Simulation summary

compound  space group  system  theory  remark  result
orthorhombic CuPdScO<sub>4</sub>  Imma, No. 74  -  DFT-r2SCAN  -  formation energy -1.7 eV/atom
glassy SnO<sub>2</sub>  -  C at the O position (C<sub>O</sub>), site average  DFT-r2SCAN  the same calculation in HSE06 failed its lab check; a learned potential made the glass; only 1 of 6 sites gave a value  transition level above valence band (+2/+1) 2.44 eV; transition level above valence band (+1/0) 1.63 eV